At the HSE06 level, RbTaO₃ (rubidium tantalate) (No. 148) shows a unit cell volume (hexagonal axes) of 493.8 Å³ and a number of atoms in the cell of 30.
At the PET-MAD-S 1.6 (machine-learned potential) level, PbGe₃Si₂N₈ (No. 6) shows a unit cell volume of 174.3 Å³, a number of formula units Z of 1 and a volume per atom of 12.45 Å³.
According to r²SCAN, intermetallic La₂CuAuAl₆ (No. 99) has a unit cell volume of 202.3 Å³ and a number of atoms in the cell of 10.
According to PBE, barium cadmium arsenide (BaCd₂As₂) (No. 12) has a unit cell volume (Z = 2) of 282.5 Å³ and a volume per atom of 28.25 Å³.
According to PET-OMat-S (machine-learned potential), Cd₆Sn₂S₄TeSe₃ (No. 42) has a unit cell volume of 1528 Å³, a number of atoms in the cell of 64 and a volume per atom of 23.88 Å³.
According to r²SCAN, rock-salt CaO (Fm-3m) has a unit cell volume (Z = 4) of 111.2 Å³ and a volume per atom of 13.90 Å³.
According to HSEsol, KLiAl2Se4 (I-4) has a unit cell volume (16 atoms) of 410.6 Å³.
According to r²SCAN, HfSiO4 (P-3m1) has a unit cell volume (12 atoms) of 266.5 Å³.